DFT results

[MS2] cubic Pd3In (Pm-3m, cubic): cell volume (Z = 1) = 62.69 Å³
[MS-PBEl] tetragonal In3AuSb4 (I-42m, tetragonal): conventional cell volume (Z = 2) = 539.4 Å³
[EAM (force field)] trigonal Pt2PdCo3 (P3m1, trigonal): cell volume V = 79.10 Å³, number of formula units Z = 1, volume per atom = 13.18 Å³
[PET-OMat-S (machine-learned potential)] Pd2Au3Cu2Si3 (P2/m): volume of the unit cell = 157.9 Å³, number of formula units Z = 1, volume per atom = 15.79 Å³
[DFT-r2SCAN] MoRu5Si4 (P4/mmm): conventional cell volume = 127.8 Å³, number of formula units Z = 1
[r²SCAN+rVV10] WTiMoS6 (P3m1): unit cell volume (9 atoms) = 165.2 Å³
[MACE-MPA-0+D3(BJ) (machine-learned potential)] monoclinic HfTiO4 (P21, monoclinic): volume of the unit cell (12 atoms) = 126.8 Å³
[DFT-PBEsol] cubic Ba3AgN (Pm-3m, cubic): volume of the unit cell = 163.0 Å³, number of formula units Z = 1